Calculated properties

1. Al5BN6 [P31m]: PET-OMAD-S (machine-learned potential) cell volume 115.3 Å³, number of formula units Z 1